AlTe (space group P63/mmc)
functional: PBEsol, with HSE06's band energies
ρ_acoustic/ρ_total for holes, to the nearest 5%: 10 %
momentum relaxation time τm for holes: 41 fs
μh along c (tetragonal, trigonal or hexagonal): 380 cm² V⁻¹ s⁻¹
μp along the axis of maximum hole mobility, from full matrix elements: 380 cm² V⁻¹ s⁻¹
absolute value of the Seebeck coefficient S at p = 10¹⁸ cm⁻³ (p-type, same model): 370 μV/K
HSE06 valence-band density-of-states mass: 0.54 m0